Simulation summary

[PET-OMat-S (machine-learned potential)] Zr2WCr2Mo [C2/m]: conventional cell volume (12 atoms) = 202.3 Å³
[PBEsol] Ag4 Se5 Te1 [I4/m, tetragonal]: cell volume = 417.5 Å³, number of formula units Z = 2